Simulation summary

Task: estimate the r2SCAN+rVV10 result for Bi2S3 (P-3m1).
Answer: total magnetic moment per formula unit 0.00 μB

Q: What does r²SCAN give for monoclinic Y2MgNiO6 (P21/c)?
A: The M_tot is 0.00 μB per formula unit.

Task: estimate the r2SCAN+rVV10 result for triclinic C22H22CoN8O6S2 (P-1).
Answer: magnetic moment 3.00 μB/formula unit

Q: What does r²SCAN give for cubic Cu6InO8Cl (Fm-3m)?
A: The total spin moment is 2.00 μB/formula unit.

Task: estimate the r²SCAN result for CsSc12Se15 (P-62m).
Answer: magnetic moment 0.00 μB/formula unit

Task: estimate the HSE06 result for rhombohedral cobalt trifluoride (CoF3) (R-3c) (remark: other calculations of this phase find no net moment).
Answer: magnetic moment 4.0 μB/formula unit

Task: estimate the r²SCAN result for TiTcO4 (P-421m).
Answer: net moment per formula unit 0.00 μB

Task: estimate the r2SCAN+U result for monoclinic YCoW2O8 (Pc).
Answer: M_tot per f.u. 3.0 μB

Q: What does HSE06 give for hexagonal Be5BCN3 (P-6m2)?
A: The net magnetic moment is 0.00 μB/formula unit.

Task: estimate the r²SCAN result for orthorhombic Sc5Sb2P (Pnma).
Answer: total spin moment per formula unit 0.00 μB

Q: What does r2SCAN+U give for cubic Rb4PbCu3F12 (Im-3m)?
A: The total spin moment is 0.00 μB per formula unit.

Task: estimate the r2SCAN+rVV10 result for tetragonal Li3GdF6 (P4/nmm) (remark: the magnetic order is undecided).
Answer: net magnetic moment 7.0 μB per formula unit

Task: estimate the LAK result for Ti2Al5Ag (Amm2) (remark: another spin order may be lower).
Answer: total spin moment 0.76 μB per formula unit

Task: estimate the r²SCAN result for W2AlGeSi2 (P4mm).
Answer: M_tot 0.00 μB per formula unit

Task: estimate the TASK result for FeCuO3 (R-3).
Answer: magnetic moment 0.00 μB/formula unit

Q: What does r2SCAN+SOC give for Ca4Fe (Pm-3m) (remark: another spin order may be lower)?
A: The M_tot is 2.43 μB per formula unit.

Task: estimate the HSE06+D3(BJ) result for trigonal Ce2GeBr2 (P-3m1) (remark: another spin order may be lower).
Answer: magnetic moment per formula unit 2.0 μB

Q: What does r²SCAN give for L21 TiCo2Sn?
A: The magnetic moment is 2.00 μB/formula unit.

Task: estimate the r2SCAN+rVV10 result for orthorhombic YZn2 (Imma).
Answer: magnetic moment 0.00 μB per formula unit

Q: What does r2SCAN+U give for Co3O(SeO4)(OH)4 (P1)?
A: The total spin moment is 0.00 μB per formula unit.

Task: estimate the r2SCAN+rVV10 result for tetragonal CsZr2Ga2Te2 (I4/mmm).
Answer: net magnetic moment 0.00 μB/formula unit

Task: estimate the PBEsol result for hexagonal LiY27B53 (P-6m2).
Answer: net magnetic moment 0.00 μB per formula unit

Q: What does r²SCAN give for Hf2N2Po (P21/m)?
A: The total magnetic moment per formula unit is 0.00 μB.

Q: What does LDA give for cubic FeRhCoGa (F-43m)?
A: The net magnetic moment is 4.58 μB/formula unit.